Simulation summary

r2SCAN with spin–orbit coupling gives electron carriers in PrBi$_2$O$_4$Br (P4/mmm) a thermopower at 900 K for a doping level of 1e+18 cm⁻³ of -498 μV/K, a thermopower at 900 K for a doping level of 1e+19 cm⁻³ of -302 μV/K and a thermopower at 900 K for a doping level of 1e+20 cm⁻³ of -130 μV/K.